Crystal	Space group	Method	Result
Ba3Sb4Zn2	No. 12	r2SCAN+rVV10	interband ε2 (3 eV) 15; interband ε2 (5 eV) 7.2
AuHf2NTi	No. 123	r²SCAN	interband ε2 (3 eV) 14; interband ε2 (5 eV) 8.0
Cr2FeNZn	No. 123	r²SCAN	interband ε2 (3 eV) 16; interband ε2 (5 eV) 7.7
Ag4Sb2Sr	No. 166	r²SCAN	interband ε2 (0.5 eV) 8.5; interband ε2 (0.75 eV) 2.5; interband ε2 (1 eV) 1.6; interband ε2 (1.25 eV) 4.7; interband ε2 (1.5 eV) 9.2; interband ε2 (2 eV) 23
Ga2Pt8Si	No. 12	r²SCAN	interband ε2 (3 eV) 14; interband ε2 (5 eV) 7.5
Ga2PdRhSr	No. 119	r²SCAN	interband ε2 (0.5 eV) 28; interband ε2 (0.75 eV) 32; interband ε2 (1 eV) 31; interband ε2 (1.25 eV) 21; interband ε2 (1.5 eV) 23; interband ε2 (2 eV) 19
Ta4SiC2P	P-6m2	r²SCAN	interband ε2 (0.5 eV) 42; interband ε2 (0.75 eV) 30; interband ε2 (1 eV) 37; interband ε2 (1.25 eV) 36; interband ε2 (1.5 eV) 31; interband ε2 (2 eV) 24
Ir3SiY2	No. 194	r²SCAN	interband ε2 (0.5 eV) 71; interband ε2 (0.75 eV) 38; interband ε2 (1 eV) 33; interband ε2 (1.25 eV) 43; interband ε2 (1.5 eV) 24; interband ε2 (2 eV) 16
AuPtZn	No. 10	r²SCAN	interband ε2 (0.5 eV) 45; interband ε2 (0.75 eV) 34; interband ε2 (1 eV) 24; interband ε2 (1.25 eV) 19; interband ε2 (1.5 eV) 18; interband ε2 (2 eV) 16
IrPtZn5	No. 123	r²SCAN	interband ε2 (3 eV) 9.8; interband ε2 (5 eV) 5.7
TmCuSb2	P4/nmm	r²SCAN	interband ε2 (3 eV) 20; interband ε2 (5 eV) 8.7
SZr	No. 129	r²SCAN	interband ε2 (0.5 eV) 12; interband ε2 (0.75 eV) 12; interband ε2 (1 eV) 16; interband ε2 (1.25 eV) 22; interband ε2 (1.5 eV) 19; interband ε2 (2 eV) 12
RhS4	No. 14	r2SCAN+rVV10	interband ε2 (0.5 eV) 27; interband ε2 (0.75 eV) 13; interband ε2 (1 eV) 6.0; interband ε2 (1.25 eV) 3.3; interband ε2 (1.5 eV) 4.7; interband ε2 (2 eV) 11
IrNiSi	No. 62	r²SCAN	interband ε2 (3 eV) 14; interband ε2 (5 eV) 8.5
CaNiSi	P21/c	r²SCAN	interband ε2 (0.5 eV) 32; interband ε2 (0.75 eV) 39; interband ε2 (1 eV) 39; interband ε2 (1.25 eV) 28; interband ε2 (1.5 eV) 23; interband ε2 (2 eV) 17
Au6GaY	No. 12	r²SCAN	interband ε2 (3 eV) 8.7; interband ε2 (5 eV) 6.2
LaAg2Si2	I4/mmm	r²SCAN	interband ε2 (3 eV) 15; interband ε2 (5 eV) 8.4
In6LaNi3	No. 59	r²SCAN	interband ε2 (3 eV) 18; interband ε2 (5 eV) 8.0
Ge2InPt2	No. 12	r²SCAN	interband ε2 (3 eV) 16; interband ε2 (5 eV) 8.6
BiCa2InSb	No. 11	r2SCAN+rVV10	interband ε2 (3 eV) 12; interband ε2 (5 eV) 7.4
GaMnTi	No. 194	r²SCAN	interband ε2 (3 eV) 14; interband ε2 (5 eV) 8.1
Pt4Cu3Al	I4/mmm	r²SCAN	interband ε2 (3 eV) 13; interband ε2 (5 eV) 5.5
Pd8SnP2	C2/m	r²SCAN	interband ε2 (0.5 eV) 75; interband ε2 (0.75 eV) 40; interband ε2 (1 eV) 33; interband ε2 (1.25 eV) 30; interband ε2 (1.5 eV) 22; interband ε2 (2 eV) 16
BaPdSr2	No. 63	r2SCAN+rVV10	interband ε2 (0.5 eV) 46; interband ε2 (0.75 eV) 39; interband ε2 (1 eV) 29; interband ε2 (1.25 eV) 22; interband ε2 (1.5 eV) 17; interband ε2 (2 eV) 8.7
B2Ru3Tb	No. 191	r²SCAN	interband ε2 (0.5 eV) 58; interband ε2 (0.75 eV) 48; interband ε2 (1 eV) 53; interband ε2 (1.25 eV) 46; interband ε2 (1.5 eV) 20; interband ε2 (2 eV) 14
La2Pt2Te	P4/mbm	r2SCAN+rVV10	interband ε2 (0.5 eV) 26; interband ε2 (0.75 eV) 27; interband ε2 (1 eV) 20; interband ε2 (1.25 eV) 25; interband ε2 (1.5 eV) 29; interband ε2 (2 eV) 16
Ca2In8Mg	No. 123	r²SCAN	interband ε2 (3 eV) 5.9; interband ε2 (5 eV) 3.9
Ge6Mn6Tm	No. 191	r²SCAN	interband ε2 (3 eV) 17; interband ε2 (5 eV) 13
NiRhSn4Sr2	No. 38	r²SCAN	interband ε2 (3 eV) 13; interband ε2 (5 eV) 8.0
Ba2Mg3Zn6	No. 65	r²SCAN	interband ε2 (0.5 eV) 92; interband ε2 (0.75 eV) 56; interband ε2 (1 eV) 36; interband ε2 (1.25 eV) 26; interband ε2 (1.5 eV) 20; interband ε2 (2 eV) 11
LuPt2Th	No. 38	r²SCAN	interband ε2 (3 eV) 14; interband ε2 (5 eV) 9.5
YMgInSn	Pmmm	r²SCAN	interband ε2 (3 eV) 11; interband ε2 (5 eV) 8.4